1. Sc4AgAu5 (space group P4/mmm): r2SCAN reflectance at a wavelength of 450 nm 34 %, reflectance at a wavelength of 550 nm 44 %, reflectance at a wavelength of 633 nm 50 %, reflectance at a wavelength of 650 nm 50 %
2. W₂RhB₂ (space group Immm): r2SCAN reflectance at a wavelength of 450 nm 54 %, reflectance at a wavelength of 550 nm 58 %, reflectance at a wavelength of 633 nm 60 %, reflectance at a wavelength of 650 nm 60 %
3. NbCoRuIn (space group F-43m): r2SCAN reflectance at a wavelength of 450 nm 59 %, reflectance at a wavelength of 550 nm 55 %, reflectance at a wavelength of 633 nm 50 %, reflectance at a wavelength of 650 nm 50 %
4. YCu₂Ga₃ (space group P6/mmm): r2SCAN reflectance at a wavelength of 450 nm 57 %, reflectance at a wavelength of 550 nm 63 %, reflectance at a wavelength of 633 nm 66 %, reflectance at a wavelength of 650 nm 65 %
5. WRu3 (space group P-6m2): r2SCAN reflectance at a wavelength of 450 nm 72 %, reflectance at a wavelength of 550 nm 67 %, reflectance at a wavelength of 633 nm 68 %, reflectance at a wavelength of 650 nm 69 %
6. YCo₃Ni₂ (space group P6/mmm): r2SCAN reflectance at a wavelength of 450 nm 60 %, reflectance at a wavelength of 550 nm 61 %, reflectance at a wavelength of 633 nm 61 %, reflectance at a wavelength of 650 nm 61 %
7. Sr₄GaSb₄ (space group P4₂/nmc): r2SCAN+rVV10 reflectance at a wavelength of 450 nm 32 %, reflectance at a wavelength of 550 nm 32 %, reflectance at a wavelength of 633 nm 28 %, reflectance at a wavelength of 650 nm 28 %
8. YRh₂PdB (space group P4/mmm): r2SCAN reflectance at a wavelength of 450 nm 58 %, reflectance at a wavelength of 550 nm 60 %, reflectance at a wavelength of 633 nm 57 %, reflectance at a wavelength of 650 nm 57 %
9. Ti₃CrIn₂C₂ (space group P3m1): r2SCAN reflectance at a wavelength of 450 nm 47 %, reflectance at a wavelength of 550 nm 52 %, reflectance at a wavelength of 633 nm 53 %, reflectance at a wavelength of 650 nm 52 %
10. Fe5Co3 (space group I4/mmm): r2SCAN reflectance at a wavelength of 450 nm 52 %, reflectance at a wavelength of 550 nm 53 %, reflectance at a wavelength of 633 nm 55 %, reflectance at a wavelength of 650 nm 54 %
11. La₈Al₂Sn (space group Immm): r2SCAN reflectance at a wavelength of 450 nm 61 %, reflectance at a wavelength of 550 nm 62 %, reflectance at a wavelength of 633 nm 63 %, reflectance at a wavelength of 650 nm 64 %
12. Hf₄CuSi₃ (space group Pmm2): r2SCAN reflectance at a wavelength of 450 nm 46 %, reflectance at a wavelength of 550 nm 48 %, reflectance at a wavelength of 633 nm 50 %, reflectance at a wavelength of 650 nm 50 %